Formula, Space group, Theory, Bulk modulus [GPa]
Y3Mg3Ir2Ag, P-62m, r²SCAN, 86
HfRuIrIn, F-43m, r²SCAN, 215